Calculated properties

Ca3Ga2O6 (space group I4/mmm) by r²SCAN → unit cell volume (22 atoms) 268.9 Å³
Co4NiAl3 (space group P4mm, No. 99) by r²SCAN → unit cell volume 94.70 Å³, number of formula units Z 1
SrLaPdIn (space group F-43m) by r2SCAN-L → conventional cell volume 459.9 Å³, number of formula units Z 4
Hf2SiGeO8 (space group I-4m2, No. 119) by HISS → volume of the unit cell (24 atoms) 265.9 Å³, volume per atom 11.08 Å³
TaVC (space group P3m1) by r²SCAN → unit cell volume (Z = 1) 37.08 Å³, volume per atom 12.36 Å³
hcp Sc (space group P63/mmc) by GGA-PBEsol → unit cell volume 47.28 Å³, number of atoms in the cell 2
Ge2SSe (space group R3m, No. 160) by optPBE-vdW → unit cell volume (hexagonal axes) 302.0 Å³, number of atoms in the cell 12
Ti2CrSi6 (space group C222) by MACE-MPA-0 (machine-learned potential) → unit cell volume 238.5 Å³, number of formula units Z 2
Tl2MnSnSe4 (space group I-42m) by r2SCAN+rVV10 → unit cell volume 435.7 Å³, number of atoms in the cell 16
hexagonal WSi2 (space group P6222) by WC → unit cell volume 120.7 Å³, number of atoms in the cell 9, volume per atom 13.41 Å³
NaCaAs (space group F-43m, No. 216) by LDA → volume of the conventional unit cell 311.3 Å³, number of atoms in the cell 12
CsAlTe2 (space group C2/c) by r2SCAN+rVV10 → conventional cell volume (Z = 4) 642.6 Å³
Ni2PdF6 (space group P4_2/mnm, No. 136) by HSE → cell volume 219.6 Å³, number of atoms in the cell 18, volume per atom 12.20 Å³
ZrTe (space group P-6m2) by RPBE → volume of the unit cell 49.19 Å³, number of atoms in the cell 2, volume per atom 24.60 Å³
Ta2VMnCo2 (space group C2/m, No. 12) by MACE-MPA-0 (machine-learned potential) → volume of the unit cell 159.6 Å³, number of atoms in the cell 12, volume per atom 13.30 Å³
CdZn2TeSe2 (space group Cm, No. 8) by r²SCAN → cell volume V 318.4 Å³, number of atoms in the cell 12, volume per atom 26.53 Å³
MgSiS3 (space group R-3) by rVV10 → unit cell volume (hexagonal axes, Z = 6) 549.2 Å³
CuAl2Se3Cl (space group Cm, No. 8) by SevenNet-0 (machine-learned potential) → conventional cell volume 346.2 Å³, number of atoms in the cell 14
InAl2GaAs2P2 (space group Pmm2, No. 25) by GFN1-xTB (tight binding) → unit-cell volume 182.5 Å³, number of formula units Z 1
In4As3P (space group P-43m) by r²SCAN → conventional cell volume 222.2 Å³, number of atoms in the cell 8
ZrCo2Al (space group Pm-3m) by GGA-PBEsol → conventional cell volume 216.7 Å³, number of atoms in the cell 16, volume per atom 13.54 Å³
Ga2AlSbAs2 (space group Imm2, No. 44) by MACE-MPA-0+D3(BJ) (machine-learned potential) → unit cell volume (12 atoms) 296.0 Å³
InAl5As3Sb3 (space group P3m1, No. 156) by r²SCAN → cell volume V (Z = 1) 324.4 Å³
InGaS3 (space group R-3, No. 148) by MACE-MPA-0 (machine-learned potential) → unit-cell volume (hexagonal axes) 619.9 Å³, number of formula units Z 6, volume per atom 20.66 Å³
TaNi2Rh (space group I4/mmm, No. 139) by r2SCAN+rVV10 → unit-cell volume 102.1 Å³, number of atoms in the cell 8, volume per atom 12.76 Å³
Ca2MgAg (space group Fm-3m) by r²SCAN → volume of the conventional unit cell 444.8 Å³, number of formula units Z 4
Cr3NbZr2N6 (space group P3m1, No. 156) by GGA-PBEsol → cell volume 119.0 Å³, number of formula units Z 1
CdTlAsSe (space group R3m, No. 160) by r²SCAN → volume of the conventional unit cell (hexagonal axes) 359.2 Å³, number of atoms in the cell 12
Cu3ZnO4 (space group P4_2/mmc, No. 131) by r2SCAN+rVV10 → volume of the conventional unit cell 174.7 Å³, number of formula units Z 2, volume per atom 10.92 Å³
MnFe3Si2 (space group P-3m1, No. 164) by r²SCAN → volume of the conventional unit cell 70.62 Å³, number of atoms in the cell 6, volume per atom 11.77 Å³
Hf2TiMoN4 (space group R3m, No. 160) by PET-OMAD-S (machine-learned potential) → volume of the unit cell (hexagonal axes, 24 atoms) 251.9 Å³, volume per atom 10.49 Å³
CaRh2GaSi (space group I4mm, No. 107) by r²SCAN → cell volume V 173.6 Å³, number of formula units Z 2